compound  symmetry  theory  remark  total spin moment per formula unit [μB]
Ti5Si3C  P63/mcm  DFT (r2SCAN)  -  0.00
HfMoZrWO8  P2  hybrid DFT (HSE06)  another spin order may be lower  2.00
BiF3  R-3  r2SCAN+D4  -  0.00
Co2Cu3Sr2N3  P42/mmc  DFT (r2SCAN)  -  4.17